{"compound": "CaIrSn intermetallic", "space_group": "Pnma, #62", "system": "119Sn Mössbauer resonance", "method": "r²SCAN", "Sn isomer shift relative to CaSnO3 or SnO2 [mm/s]": 1.66, "Sn Mössbauer ΔEQ [mm/s]": -0.84, "tin electric field gradient (Vzz) [×10²¹ V/m²]": 9.51, "EFG asymmetry parameter η at the Sn site": 0.61}
{"compound": "beryllium lithium chloride BeLi2Cl4", "space_group": "I-42m, #121", "method": "PET-OMAD-S (machine-learned potential)", "lowest zone-center optical phonon frequency (negative if imaginary) [1/cm]": 65.92}
{"compound": "MgAc2SiN4", "space_group": "I-4, #82", "method": "r2SCAN+rVV10", "calculated band gap [eV]": 2.38}
{"compound": "VO2(M1)", "space_group": "P21/c", "system": "temperature: 300", "method": "r2SCAN+U", "four-phonon scattering fraction for heat-carrying modes at 300 K from the Boltzmann transport equation with r2SCAN+U [%]": 9.3, "mean free path at which the normalized cumulative κph reaches 0.5 at 300 K in r²SCAN+U BTE calculations [nm]": 5.2}
{"compound": "Ca2SiGeO6", "space_group": "Fm-3m, #225", "system": "constrained to the Sr2SiGeO6 lattice", "method": "GGA-PBEsol", "lowest zone-center optical phonon frequency (negative if imaginary) [1/cm]": -185.9, "direction-averaged optical dielectric constant": 4.232, "mean long-wavelength refractive index": 2.057, "Δn (ne − no)": 0.000}
{"compound": "Mg4RhPd2Ag intermetallic", "space_group": "R-3m, #166", "system": "(11-20) plane strained biaxially by +1.5%", "method": "vdW-DF2", "density of states N(E) averaged over approximately EF ± 0.2 eV [states/eV per atom]": 0.413}
{"compound": "C16H14Cl2CuN4S2", "space_group": "P21/c, #14", "method": "r2SCAN+rVV10", "effective density of states in the valence band at 300 K [cm⁻³]": 2.6e+20, "energy offset ΔE to the next same-spin valence band [eV]": 0.00, "magnitude of the VBM offset between spin channels [eV]": 0.47}
{"compound": "lithium chromium tin sulfide LiCrSnS4", "space_group": "Imma, #74", "method": "r²SCAN", "volume per atom [A^3/atom]": 19.8}